Computed values

| Crystal | Symmetry | Functional | Result |
|---|---|---|---|
| Ca<sub>4</sub>PdAu<sub>3</sub> | Pmm2 | DFT-r2SCAN | ε<sub>2</sub> at 3 eV excluding the intraband (Drude) term 7.0; ε<sub>2</sub> at 5 eV excluding the intraband (Drude) term 4.3 |
| Pt3AuBe2 | P4/mmm | DFT-r2SCAN | ε<sub>2</sub> at 0.5 eV excluding the intraband (Drude) term 28; ε<sub>2</sub> at 0.75 eV excluding the intraband (Drude) term 32; ε<sub>2</sub> at 1 eV excluding the intraband (Drude) term 30; ε<sub>2</sub> at 1.25 eV excluding the intraband (Drude) term 27; ε<sub>2</sub> at 1.5 eV excluding the intraband (Drude) term 25; ε<sub>2</sub> at 2 eV excluding the intraband (Drude) term 19 |
| La<sub>2</sub>PdCu<sub>3</sub>Zn<sub>4</sub> | P-4m2 | DFT-r2SCAN | ε<sub>2</sub> at 0.5 eV excluding the intraband (Drude) term 125; ε<sub>2</sub> at 0.75 eV excluding the intraband (Drude) term 74; ε<sub>2</sub> at 1 eV excluding the intraband (Drude) term 45; ε<sub>2</sub> at 1.25 eV excluding the intraband (Drude) term 32; ε<sub>2</sub> at 1.5 eV excluding the intraband (Drude) term 21; ε<sub>2</sub> at 2 eV excluding the intraband (Drude) term 12 |
| Hf4ZnC2As | P-6m2 | DFT-r2SCAN | ε<sub>2</sub> at 0.5 eV excluding the intraband (Drude) term 25; ε<sub>2</sub> at 0.75 eV excluding the intraband (Drude) term 30; ε<sub>2</sub> at 1 eV excluding the intraband (Drude) term 41; ε<sub>2</sub> at 1.25 eV excluding the intraband (Drude) term 21; ε<sub>2</sub> at 1.5 eV excluding the intraband (Drude) term 8.8; ε<sub>2</sub> at 2 eV excluding the intraband (Drude) term 8.9 |
| ScTaAl<sub>2</sub> | P4/mmm | DFT-r2SCAN | ε<sub>2</sub> at 0.5 eV excluding the intraband (Drude) term 52; ε<sub>2</sub> at 0.75 eV excluding the intraband (Drude) term 47; ε<sub>2</sub> at 1 eV excluding the intraband (Drude) term 33; ε<sub>2</sub> at 1.25 eV excluding the intraband (Drude) term 23; ε<sub>2</sub> at 1.5 eV excluding the intraband (Drude) term 21; ε<sub>2</sub> at 2 eV excluding the intraband (Drude) term 21 |
| Cu<sub>3</sub>FeS<sub>8</sub> | R-3 | DFT-r2SCAN | ε<sub>2</sub> at 3 eV excluding the intraband (Drude) term 8.6; ε<sub>2</sub> at 5 eV excluding the intraband (Drude) term 4.9 |
| Sr<sub>2</sub>AgIn | P2<sub>1</sub>/m | DFT-r2SCAN | ε<sub>2</sub> at 0.5 eV excluding the intraband (Drude) term 61; ε<sub>2</sub> at 0.75 eV excluding the intraband (Drude) term 48; ε<sub>2</sub> at 1 eV excluding the intraband (Drude) term 29; ε<sub>2</sub> at 1.25 eV excluding the intraband (Drude) term 18; ε<sub>2</sub> at 1.5 eV excluding the intraband (Drude) term 15; ε<sub>2</sub> at 2 eV excluding the intraband (Drude) term 9.5 |
| ScMgAuGa | F-43m | DFT-r2SCAN | ε<sub>2</sub> at 3 eV excluding the intraband (Drude) term 15; ε<sub>2</sub> at 5 eV excluding the intraband (Drude) term 5.4 |
| Rh<sub>2</sub>Ir<sub>9</sub>Pt | P4/mmm | DFT-r2SCAN | ε<sub>2</sub> at 0.5 eV excluding the intraband (Drude) term 117; ε<sub>2</sub> at 0.75 eV excluding the intraband (Drude) term 71; ε<sub>2</sub> at 1 eV excluding the intraband (Drude) term 49; ε<sub>2</sub> at 1.25 eV excluding the intraband (Drude) term 42; ε<sub>2</sub> at 1.5 eV excluding the intraband (Drude) term 38; ε<sub>2</sub> at 2 eV excluding the intraband (Drude) term 34 |
| SrMg<sub>2</sub>Zn<sub>2</sub>Si<sub>2</sub> | R-3m | DFT-r2SCAN | ε<sub>2</sub> at 0.5 eV excluding the intraband (Drude) term 28; ε<sub>2</sub> at 0.75 eV excluding the intraband (Drude) term 25; ε<sub>2</sub> at 1 eV excluding the intraband (Drude) term 21; ε<sub>2</sub> at 1.25 eV excluding the intraband (Drude) term 14; ε<sub>2</sub> at 1.5 eV excluding the intraband (Drude) term 15; ε<sub>2</sub> at 2 eV excluding the intraband (Drude) term 15 |
| InGa3Sn3 | P63/m | DFT-r2SCAN | ε<sub>2</sub> at 3 eV excluding the intraband (Drude) term 5.4; ε<sub>2</sub> at 5 eV excluding the intraband (Drude) term 1.5 |
| Ca3Au2As | P-3m1 | DFT-r2SCAN | ε<sub>2</sub> at 0.5 eV excluding the intraband (Drude) term 41; ε<sub>2</sub> at 0.75 eV excluding the intraband (Drude) term 17; ε<sub>2</sub> at 1 eV excluding the intraband (Drude) term 19; ε<sub>2</sub> at 1.25 eV excluding the intraband (Drude) term 19; ε<sub>2</sub> at 1.5 eV excluding the intraband (Drude) term 10; ε<sub>2</sub> at 2 eV excluding the intraband (Drude) term 19 |
| Y<sub>4</sub>Rh<sub>2</sub>Au | R-3m | DFT-r2SCAN | ε<sub>2</sub> at 0.5 eV excluding the intraband (Drude) term 54; ε<sub>2</sub> at 0.75 eV excluding the intraband (Drude) term 37; ε<sub>2</sub> at 1 eV excluding the intraband (Drude) term 30; ε<sub>2</sub> at 1.25 eV excluding the intraband (Drude) term 21; ε<sub>2</sub> at 1.5 eV excluding the intraband (Drude) term 18; ε<sub>2</sub> at 2 eV excluding the intraband (Drude) term 13 |
| Fe<sub>2</sub>IrPt | P4/mmm | DFT-r2SCAN | ε<sub>2</sub> at 3 eV excluding the intraband (Drude) term 22; ε<sub>2</sub> at 5 eV excluding the intraband (Drude) term 7.2 |
| SrLaRh2In4 | Amm2 | DFT-r2SCAN | ε<sub>2</sub> at 0.5 eV excluding the intraband (Drude) term 45; ε<sub>2</sub> at 0.75 eV excluding the intraband (Drude) term 36; ε<sub>2</sub> at 1 eV excluding the intraband (Drude) term 28; ε<sub>2</sub> at 1.25 eV excluding the intraband (Drude) term 25; ε<sub>2</sub> at 1.5 eV excluding the intraband (Drude) term 17; ε<sub>2</sub> at 2 eV excluding the intraband (Drude) term 15 |
| VAl12 | Im-3 | DFT-r2SCAN | ε<sub>2</sub> at 3 eV excluding the intraband (Drude) term 22; ε<sub>2</sub> at 5 eV excluding the intraband (Drude) term 4.7 |
| Sr<sub>3</sub>Y<sub>3</sub>MgTe<sub>8</sub> | R-3m | r2SCAN+rVV10 | ε<sub>2</sub> at 0.5 eV excluding the intraband (Drude) term 0.21; ε<sub>2</sub> at 0.75 eV excluding the intraband (Drude) term 0.05; ε<sub>2</sub> at 1 eV excluding the intraband (Drude) term 0.61; ε<sub>2</sub> at 1.25 eV excluding the intraband (Drude) term 0.62; ε<sub>2</sub> at 1.5 eV excluding the intraband (Drude) term 0.18; ε<sub>2</sub> at 2 eV excluding the intraband (Drude) term 0.50 |
| TlMo<sub>3</sub>Te<sub>3</sub> | P6<sub>3</sub>/m | r2SCAN+rVV10 | ε<sub>2</sub> at 3 eV excluding the intraband (Drude) term 19; ε<sub>2</sub> at 5 eV excluding the intraband (Drude) term 15 |
| Zr<sub>6</sub>RhSn<sub>2</sub> | P-62m | DFT-r2SCAN | ε<sub>2</sub> at 0.5 eV excluding the intraband (Drude) term 42; ε<sub>2</sub> at 0.75 eV excluding the intraband (Drude) term 31; ε<sub>2</sub> at 1 eV excluding the intraband (Drude) term 28; ε<sub>2</sub> at 1.25 eV excluding the intraband (Drude) term 28; ε<sub>2</sub> at 1.5 eV excluding the intraband (Drude) term 26; ε<sub>2</sub> at 2 eV excluding the intraband (Drude) term 19 |
| Au<sub>2</sub>RhIn | I-4m2 | DFT-r2SCAN | ε<sub>2</sub> at 0.5 eV excluding the intraband (Drude) term 30; ε<sub>2</sub> at 0.75 eV excluding the intraband (Drude) term 22; ε<sub>2</sub> at 1 eV excluding the intraband (Drude) term 20; ε<sub>2</sub> at 1.25 eV excluding the intraband (Drude) term 20; ε<sub>2</sub> at 1.5 eV excluding the intraband (Drude) term 18; ε<sub>2</sub> at 2 eV excluding the intraband (Drude) term 15 |
| La<sub>2</sub>Ir<sub>2</sub>In | P4/mbm | DFT-r2SCAN | ε<sub>2</sub> at 3 eV excluding the intraband (Drude) term 15; ε<sub>2</sub> at 5 eV excluding the intraband (Drude) term 6.8 |
| NbNiB | C2/m | DFT-r2SCAN | ε<sub>2</sub> at 0.5 eV excluding the intraband (Drude) term 56; ε<sub>2</sub> at 0.75 eV excluding the intraband (Drude) term 47; ε<sub>2</sub> at 1 eV excluding the intraband (Drude) term 46; ε<sub>2</sub> at 1.25 eV excluding the intraband (Drude) term 33; ε<sub>2</sub> at 1.5 eV excluding the intraband (Drude) term 25; ε<sub>2</sub> at 2 eV excluding the intraband (Drude) term 20 |
| Sr2MgPd3Ge4 | P-4m2 | DFT-r2SCAN | ε<sub>2</sub> at 3 eV excluding the intraband (Drude) term 4.1; ε<sub>2</sub> at 5 eV excluding the intraband (Drude) term 6.7 |
| Ca4ScIn5 | P4/mmm | DFT-r2SCAN | ε<sub>2</sub> at 3 eV excluding the intraband (Drude) term 9.7; ε<sub>2</sub> at 5 eV excluding the intraband (Drude) term 5.4 |